{"compound": "Ni3RuRh3", "space_group": "P63/m", "method": "DFT-r2SCAN", "unit cell volume [Å³]": 175.0, "number of atoms in the cell": 14, "volume per atom [Å³]": 12.50}